At the HSE06 level, the (110) face of ordered Mg0.75Cd0.25Te in P-43m (terminated by Mg2Te2 over MgCdTe2, from the bulk band edges) shows a surface ionization energy of 6.19 eV.
According to r2SCAN, the (010) face of KNb3O8 in Cmcm (terminated by K over 2 O, from the bulk band edges) has a surface ionization energy of 5.97 eV.
According to r2SCAN, the (110) face of KTlSe3 in Cmc2_1 (18.0 Å slab) has a surface ionization energy of 4.86 eV.
At the HSE06 level, the (01-15) surface of Sr3V2O8 in R-3m (ending in O over 2 O, from the bulk band edges) shows a surface ionization energy of 7.51 eV.